Formula & Symmetry & Method & Result \\
\hline
CaLa$_5$ & P4/mmm, #123 & PBEsol & cell volume (Z = 1) 209.5 Å³ \\
Sc2S3 & C2/m & r²SCAN+D4 & cell volume (Z = 10) 1062 Å³ \\
NbW3S4Te4 & R3m & PBE+D3(BJ) & cell volume (hexagonal axes, 36 atoms) 749.4 Å³; volume per atom 20.82 Å³ \\
Sr$_2$IrGa & R3m, #160 & vdW-DF-cx & cell volume (hexagonal axes, Z = 3) 374.2 Å³; volume per atom 31.18 Å³ \\
Sr$_4$ScHO$_5$ & I-4, #82 & r2SCAN & cell volume (22 atoms) 359.0 Å³ \\
C$_6$H$_4$Cl$_2$CuN$_2$ & P2$_1$/c, #14 & r²SCAN+rVV10 & cell volume (Z = 4) 781.8 Å³ \\
InGa$_4$AlAs$_3$N$_3$ & P1, #1 & r2SCAN & cell volume (Z = 1) 202.1 Å³; volume per atom 16.84 Å³ \\
LaAgMoWO$_8$ & I-4, #82 & r2SCAN & cell volume 335.7 Å³; number of formula units Z 2 \\
Ag9Cu & P4/mmm & PBEsol & cell volume (10 atoms) 161.2 Å³; volume per atom 16.12 Å³ \\
antimony telluride & Pnma, #62 & MACE-MPA-0+D3(BJ) (machine-learned potential) & cell volume (20 atoms) 648.8 Å³ \\
LaMn$_4$Ga$_8$ & I4/mmm, #139 & PET-OMat-S (machine-learned potential) & cell volume (Z = 2) 418.3 Å³ \\
ZnAl$_2$SnO$_6$ & R3, #146 & BLYP & cell volume (hexagonal axes) 311.3 Å³; number of formula units Z 3 \\